| Formula | Symmetry | Theory | Result |
|---|---|---|---|
| monoclinic PbCaSr₂Se₄ | P2/m | r²SCAN+rVV10 | m_h* at 12° from [101] 0.51 m₀; hole effective mass along the b axis 0.79 m₀; m_h* at 12° from [101̄] 2.9 m₀ |
| orthorhombic ZnOHF | Pnma | r2SCAN meta-GGA | hole effective mass along the b axis 0.71 m₀; c-axis hole mass m_h,c 5.2 m₀; a-axis hole effective mass 17 m₀ |
| triclinic C₁₈H₂₂N₈O₂S₂ | P1̄ | r²SCAN+rVV10 | m_h* at 14° from [11̄1] 1.6 m₀; m_h* at 22° from [11̄1̄] 4.6 m₀; m_h* at 16° from [110] 34 m₀ |
| monoclinic AgN₂O₆ | C2/c | r²SCAN+rVV10 | m_h* at 5° from [101̄] 1.0 m₀; hole effective mass along the b axis 2.2 m₀; m_h* at 3° from [101] 2.7 m₀ |
| rhombohedral U₃RhCs₂O₁₂ | R3̄m | r2SCAN meta-GGA | hole effective mass in the ab plane 2.8 m₀; c-axis hole mass m_h,c 10 m₀ |
| tetragonal Sr₈As₅I | I4̄ | r²SCAN+rVV10 | hole effective mass in the ab plane 0.79 m₀; c-axis hole mass m_h,c 0.96 m₀ |
| monoclinic C₁₀H₁₀CdCl₄N₂ | C2/c | r²SCAN+rVV10 | hole effective mass along the b axis 10 m₀; effective hole mass along a direction tilted 9° from the c axis 17 m₀ |
| CaAl4S7 | Pmn21 | r2SCAN meta-GGA | c-axis hole mass m_h,c 1.6 m₀; a-axis hole effective mass 4.7 m₀; hole effective mass along the b axis 5.0 m₀ |
| orthorhombic AuBi₃O₆ | Cmc2₁ | r2SCAN meta-GGA | a-axis hole effective mass 1.9 m₀; c-axis hole mass m_h,c 5.8 m₀; hole effective mass along the b axis 7.6 m₀ |
| monoclinic SnPbCl₄ | P2₁/c | r²SCAN+rVV10 | hole effective mass along the b axis 0.55 m₀; m_h* at 3° from [101] 0.57 m₀; m_h* at 3° from [101̄] 1.1 m₀ |
| tetragonal Ag₃PSe₄ | I4̄2m | r²SCAN+rVV10 | hole effective mass in the ab plane 0.71 m₀; c-axis hole mass m_h,c 1.8 m₀ |
| tetragonal VNa₂RbO₄ | I4̄2m | r2SCAN meta-GGA | hole effective mass in the ab plane 5.4 m₀; c-axis hole mass m_h,c 13 m₀ |
| trigonal ThNaKBr₆ | P3̄1c | r²SCAN+rVV10 | hole effective mass in the ab plane 22 m₀; c-axis hole mass m_h,c 4.7 m₀ |
| triclinic C₈H₁₀N₄O₄ | P1̄ | r²SCAN+rVV10 | m_h* at 2° from [111̄] 6.7 m₀; m_h* at 20° from [11̄0] 14 m₀; m_h* at 26° from [011] 30 m₀ |
| orthorhombic GaCuF₅ | Immm | r2SCAN meta-GGA | a-axis hole effective mass 2.9 m₀ |
| monoclinic HgAgPS₄ | Pc | r2SCAN meta-GGA | m_h at 5° to the (001) plane normal 0.72 m₀; hole effective mass along the b axis 1.0 m₀; hole effective mass m_h* at 5° from [100] 1.6 m₀ |
| monoclinic CdBa₂SbP | P2₁/m | r²SCAN+rVV10 | hole effective mass along the b axis 0.11 m₀; effective hole mass along a direction tilted 5° from the c axis 0.57 m₀; m* of holes at 5° from the normal to (100) 1.7 m₀ |
| triclinic MnKRbS₃ | P1̄ | r²SCAN+rVV10 | c-axis hole mass m_h,c 3.7 m₀; m_h* at 2° from [11̄0] 14 m₀ |
| trigonal AlMgLiF₆ | P321 | r2SCAN meta-GGA | hole effective mass in the ab plane 27 m₀; c-axis hole mass m_h,c 14 m₀ |
| monoclinic C₁₄H₁₂Cl₂N₂O₂Os | C2/c | r²SCAN+rVV10 | m_h* at 15° from [101̄] 35 m₀; m_h* at 24° from [101] 48 m₀ |
| monoclinic Li₂KSb₃S₆ | C2/m | r2SCAN meta-GGA | hole effective mass along the b axis 0.38 m₀; m_h at 3° to the (001) plane normal 2.5 m₀; hole effective mass m_h* at 3° from [100] 8.1 m₀ |
| FrCo3O6 | C2/m | r²SCAN+U | hole effective mass m_h* at 4° from [100] 2.2 m₀; hole effective mass along the b axis 2.4 m₀; m_h at 4° to the (001) plane normal 11 m₀ |
| monoclinic Na₂OHF | P2₁/m | r²SCAN+rVV10 | hole effective mass along the b axis 1.1 m₀; m_h* at 2° from [101] 18 m₀ |
| rhombohedral MgCaS₂ | R3̄m | r2SCAN meta-GGA | hole effective mass in the ab plane 1.4 m₀; c-axis hole mass m_h,c 0.42 m₀ |
| orthorhombic TaO₂F | Imma | r2SCAN meta-GGA | hole effective mass along the b axis 1.3 m₀; c-axis hole mass m_h,c 1.6 m₀; a-axis hole effective mass 1.6 m₀ |
| triclinic RuPbF₆ | P1̄ | r2SCAN meta-GGA | m_h* at 19° from [011] 1.6 m₀; hole effective mass m_h* at 14° from [100] 3.0 m₀; m_h* at 9° from [011̄] 39 m₀ |
| MgMoO4 | C2/c | r²SCAN+rVV10 | a-axis hole effective mass 0.91 m₀; effective mass of holes along c* 1.3 m₀ |
| triclinic MnCoO₄ | P1̄ | r²SCAN+U | m_h at 21° to the (001) plane normal 2.0 m₀; m_h* at 21° from [110] 2.6 m₀; m_h* at 20° from [11̄0] 3.7 m₀ |
| monoclinic InSO₅H | C2/c | r2SCAN meta-GGA | hole effective mass m_h* at 14° from [100] 1.3 m₀; hole effective mass along the b axis 3.1 m₀; m_h at 14° to the (001) plane normal 3.5 m₀ |
| triclinic C₁₀H₁₅As₅Cu₂FeI₂ | P1̄ | r²SCAN+rVV10 | effective hole mass along a direction tilted 10° from the c axis 9.9 m₀ |
| trigonal Np₂AgRb₃O₉ | P3̄m1 | r2SCAN meta-GGA | hole effective mass in the ab plane 5.0 m₀; c-axis hole mass m_h,c 2.8 m₀ |
| monoclinic BaAs₂P | C2/m | r²SCAN+rVV10 | hole effective mass along the b axis 0.28 m₀; hole effective mass m_h* at 5° from [100] 0.78 m₀; m_h at 5° to the (001) plane normal 2.8 m₀ |